Computed values

compound; space group; functional; volume-normalized absorption cross section of a small nanosphere in water (400–700 nm) [μm²/μm³]; volume-normalized absorption cross section of a small nanosphere in water (700–1350 nm) [μm²/μm³]
intermetallic Pd3AuSn2; P-3m1; r2SCAN; 25; 4.9
CaMg3In9; C2/m; r2SCAN; 6.5; 1.9
intermetallic YAu4Al3; P4/mmm; r2SCAN; 19; 3.2
intermetallic Mg2NbPt3; P4/mmm; r2SCAN; 16; 3.5
intermetallic Ta3RhPt2; P4/mmm; r2SCAN; 13; 4.9
intermetallic Ba2Au3Ga4Sn; P-4m2; r2SCAN; 18; 5.4
Ba3Al2Ge4; C2/m; r2SCAN; 13; 3.9
intermetallic RhPt3; Cmmm; r2SCAN; 9.5; 1.8
intermetallic Zn5Ga4; I4/mmm; r2SCAN; 4.1; 1.2
alpha-PdBi2; -; r2SCAN; 12; 3.8
intermetallic BaMgZnBi2; P3m1; r²SCAN+rVV10; 8.4; 1.5
intermetallic Pd5Pt5Cu2; C2/m; r2SCAN; 14; 2.4
Ca2InSi (calcium indium silicide); P2_1/m; r2SCAN; 15; 5.4
Ca7Ga3N2 (calcium gallium nitride); Cmmm; r2SCAN; 16; 9.0
HfZrCS; P-3m1; r2SCAN; 22; 5.4
Ca2Pd4BiSb3 (calcium palladium bismuth antimonide); P-4m2; r2SCAN; 28; 5.7
CaPdAu4; F-43m; r2SCAN; 20; 3.4
intermetallic LaMg4Pt; Pmma; r2SCAN; 24; 4.7
intermetallic CaNi2Zn3; P6/mmm; r2SCAN; 22; 5.5
intermetallic MnNiPtZn; I-4m2; r2SCAN; 13; 3.0
intermetallic La2Zn4In3Al; P-4m2; r2SCAN; 13; 4.9
BaSnAs2 (barium tin arsenide); I4/mcm; r²SCAN+rVV10; 6.4; 0.41
intermetallic Y2Au3Ga5; P-4m2; r2SCAN; 15; 6.5
intermetallic TaV5Mo4; P4/mmm; r2SCAN; 10; 4.2